DFT results

When 99Ru Mössbauer spectroscopy of RuZr$_6$N (P$\bar{1}$) is calculated with r²SCAN, the Ru isomer shift δ (vs. Ru metal) is 0.10 mm/s, the quadrupole coupling eQV_zz at the Ru site is 1.02 mm/s, the EFG V$_{zz}$ (Ru) is 13.1 ×10²¹ V/m² and the asymmetry parameter η of the Ru EFG tensor is 0.06. We ran r²SCAN on the 99Ru Mössbauer spectrum of Y7RuS5 (Cmc21) and found that its Ru isomer shift δ (vs. Ru metal) is 0.06 mm/s, its quadrupole coupling eQV_zz at the Ru site is -0.96 mm/s, its EFG V$_{zz}$ (Ru) is -12.4 ×10²¹ V/m² and its asymmetry parameter η of the Ru EFG tensor is 0.14. When 99Ru Mössbauer spectroscopy of Ru$_2$Ca$_2$Ge$_2$C (C2/m) is calculated with r²SCAN, the Ru isomer shift δ (vs. Ru metal) is -0.16 mm/s, the quadrupole coupling eQV_zz at the Ru site is 0.17 mm/s, the EFG V$_{zz}$ (Ru) is 2.14 ×10²¹ V/m² and the asymmetry parameter η of the Ru EFG tensor is 0.55.